Task: estimate the r2SCAN meta-GGA result for tetragonal magnesium cadmium zinc telluride (Mg6CdZnTe8) in P4/mmm, #123 (remark: doubtful).
Answer: N(E) within ~0.4 eV of E_F 0.244 states/eV per atom

Task: estimate the r2SCAN+U result for triclinic Mn2SnV3P6O24 in P1, #1.
Answer: formation energy relative to the convex hull 9 meV atom⁻¹, density ρ 3.53 g/cm3 and formation energy E_f calculated with spin–orbit coupling (SOC) -2.459 eV per atom